Computed values

Task: estimate the r²SCAN+U result for BaCoO3 (C2, monoclinic).
Answer: Curie temperature 30 K, mean field temperature 65 K, Curie Weiss temperature 15 K, magnon bandwidth 70 meV, spin wave stiffness 124 meV Å² and exchange stiffness 0.26 pJ/m

Task: estimate the r²SCAN+U result for ZnCoMnF6 (P-31c).
Answer: Curie temperature 45 K, mean field temperature 62 K, Curie Weiss temperature -58 K, magnon bandwidth 11 meV, spin wave stiffness 74 meV Å² and exchange stiffness 0.55 pJ/m

Task: estimate the DFT-r2SCAN result for SrMnSbO6 (P312).
Answer: Curie temperature 230 K, mean field temperature 317 K, Curie Weiss temperature 317 K and magnon bandwidth 123 meV

Task: estimate the DFT-r2SCAN result for Cs3Ag2ScF9 (P-3m1, trigonal).
Answer: Curie temperature 135 K, mean field temperature 357 K, Curie Weiss temperature 357 K and magnon bandwidth 825 meV

Q: What does r²SCAN+U give for SrSnVF6 (P-31c)?
A: The Curie temperature is 0.57 K, the mean field temperature is 0.68 K, the Curie Weiss temperature is 0.68 K, the magnon bandwidth is 0.22 meV, the spin wave stiffness is 1.2 meV Å² and the exchange stiffness is 0.01 pJ/m.

Task: estimate the r²SCAN+U+rVV10 result for Tl2MnAuBr6 (P1, triclinic).
Answer: Curie temperature 56 K, mean field temperature 71 K, Curie Weiss temperature 71 K, magnon bandwidth 13 meV, spin wave stiffness 83 meV Å² and exchange stiffness 0.45 pJ/m

Q: What does DFT-r2SCAN give for CsPb3Cu4Cl12 (R32, rhombohedral)?
A: The Curie temperature is 24 K.

Q: What does r²SCAN+U give for Cr2SnGeO8 (C2/m, monoclinic)?
A: The Curie temperature is 109 K, the mean field temperature is 225 K, the Curie Weiss temperature is 225 K, the magnon bandwidth is 111 meV, the spin wave stiffness is 79 meV Å² and the exchange stiffness is 1.0 pJ/m.

Task: estimate the r²SCAN+U+rVV10 result for KScVCl6 (P-31c, trigonal).
Answer: Curie temperature 0.89 K, mean field temperature 1.8 K, Curie Weiss temperature 1.8 K and magnon bandwidth 0.47 meV

Q: What does r²SCAN+U give for Sr2MnPdO6 (R-3, rhombohedral)?
A: The Curie temperature is 98 K, the mean field temperature is 116 K, the Curie Weiss temperature is 116 K, the magnon bandwidth is 36 meV, the spin wave stiffness is 178 meV Å² and the exchange stiffness is 1.8 pJ/m.